First-principles data

Task: estimate the r2SCAN+rVV10 shifted to the HSE06 gap result for TaOIBrCl [C2/m].
Answer: principal index of refraction at λ = 589 nm with vibration direction 10° from c 2.30, refractive index along the b axis at 589 nm 2.48 and index of refraction at 589 nm approximately perpendicular to the bc-plane 2.89

Task: estimate the r2SCAN shifted to the HSE06 gap result for LiTlPu2O8 [Cmmm].
Answer: refractive index along the a axis at 589 nm 2.42, refractive index along the b axis at 589 nm 2.17 and refractive index along the c axis at 589 nm 3.48